First-principles data

Within WC, hexagonal boron phosphide (No. 187) is found to have a unit-cell volume (2 atoms) of 20.56 Å³.

Within PBEsol, orthorhombic Hf2ZrSnO8 (No. 25) is found to have a unit-cell volume (Z = 1) of 132.9 Å³.

Within HSEsol, orthorhombic Ta2NbHfN4 (No. 25) is found to have a unit-cell volume (Z = 1) of 86.08 Å³.

Within PBEsol, tetragonal K2BiNbO6 (No. 123) is found to have a unit-cell volume of 136.8 Å³, a number of formula units Z of 1 and a volume per atom of 13.68 Å³.

triclinic Sn4As2Se (No. 2) was studied in r2SCAN+rVV10, where its unit-cell volume equals 349.2 Å³ and its number of atoms in the cell equals 14.

Within PBE, monoclinic Co2Ni2Pb3Sb9 (No. 8) is found to have a unit-cell volume of 794.6 Å³ and a number of atoms in the cell of 32.

Within LDA, orthorhombic CuAl (No. 62) is found to have a unit-cell volume of 107.0 Å³, a number of atoms in the cell of 8 and a volume per atom of 13.37 Å³.

cubic Li2ZnAl (No. 225) was studied in PBE, where its unit-cell volume (16 atoms) equals 242.2 Å³.

orthorhombic LaGa3O6 (No. 33) was studied in r2SCAN, where its unit-cell volume equals 478.8 Å³ and its number of atoms in the cell equals 40.

Within PBE, hexagonal CrWO2 (No. 174) is found to have a unit-cell volume (Z = 3) of 132.7 Å³ and a volume per atom of 11.06 Å³.

monoclinic In2AsN (No. 4) was studied in r2SCAN+rVV10, where its unit-cell volume equals 1737 Å³ and its number of atoms in the cell equals 80.

Within LDA, tetragonal La2Ga2AlAs5 (No. 119) is found to have a unit-cell volume (Z = 2) of 555.8 Å³ and a volume per atom of 27.79 Å³.